DFT results

2H-SnS₂ (space group P3̄m1) / r2SCAN+rVV10 / energy barrier for interlayer sliding 1.72 meV/Å^2 / interlayer slip barrier (harder-to-shear interface if there are two) 1.72 meV/Å^2
1T-TaS₂ / r2SCAN+rVV10 / energy barrier for interlayer sliding 2.31 meV/Å^2 / interlayer slip barrier (harder-to-shear interface if there are two) 2.31 meV/Å^2
1T-Nb₂CS₂ (space group P3̄m1) / rev-vdW-DF2 / energy barrier for interlayer sliding 1.66 meV/Å^2
Sc₂CCl₂ (space group R3̄m) / optB86b-vdW / energy barrier for interlayer sliding 1.01 meV/Å^2
Zr2BBr2 (space group R-3m) / rev-vdW-DF2 / energy barrier for interlayer sliding 0.97 meV/Å^2 / interlayer slip barrier (harder-to-shear interface if there are two) 0.97 meV/Å^2
Sc2NCl2 (space group R-3m) / r2SCAN+rVV10 / energy barrier for interlayer sliding 0.96 meV/Å^2 / interlayer slip barrier (harder-to-shear interface if there are two) 0.96 meV/Å^2
3R-GaSe / r2SCAN+D4 / energy barrier for interlayer sliding 1.07 meV/Å^2
Sc₂CBr₂ (space group R3̄m) / r2SCAN+D4 / energy barrier for interlayer sliding 0.72 meV/Å^2 / interlayer slip barrier (harder-to-shear interface if there are two) 0.72 meV/Å^2
BiScGeTe4 (space group P21/m) / r2SCAN+rVV10 / energy barrier for interlayer sliding 8.99 meV/Å^2 / interlayer slip barrier (harder-to-shear interface if there are two) 8.99 meV/Å^2
1T-SnSe2 (space group P-3m1) / optB86b-vdW / energy barrier for interlayer sliding 2.96 meV/Å^2 / interlayer slip barrier (harder-to-shear interface if there are two) 2.96 meV/Å^2
TiNbS₄ (space group C2/m) / r2SCAN+rVV10 / energy barrier for interlayer sliding 3.01 meV/Å^2 / interlayer slip barrier (harder-to-shear interface if there are two) 3.01 meV/Å^2
Hf2BCl2 (space group R-3m) / rev-vdW-DF2 / energy barrier for interlayer sliding 0.98 meV/Å^2 / interlayer slip barrier (harder-to-shear interface if there are two) 0.98 meV/Å^2
β-FeSe (space group P4/nmm) / r2SCAN+rVV10 / energy barrier for interlayer sliding 6.58 meV/Å^2 / interlayer slip barrier (harder-to-shear interface if there are two) 6.58 meV/Å^2
Y2GeI2 (space group R-3m) / r2SCAN+rVV10 / energy barrier for interlayer sliding 1.21 meV/Å^2
beta-GaS (space group P63/mmc) / r2SCAN+rVV10 / energy barrier for interlayer sliding 1.35 meV/Å^2 / interlayer slip barrier (harder-to-shear interface if there are two) 1.35 meV/Å^2
beta-InSe / vdW-DF3-opt2 / energy barrier for interlayer sliding 2.08 meV/Å^2 / interlayer slip barrier (harder-to-shear interface if there are two) 2.08 meV/Å^2